AgMnO2 (C2/m) by PBEsol (remark: not the ground state) → volume of the conventional unit cell 97.55 Å³, number of atoms in the cell 8
AgCa2Sr (Cmcm) by r2SCAN → cell volume (16 atoms) 591.7 Å³
GaInP2 (P3m1) by GFN1-xTB (tight binding) → unit cell volume 290.1 Å³, number of atoms in the cell 12
BaSrHfS4 (P21/m) by PBEsol → unit-cell volume 389.6 Å³, number of formula units Z 2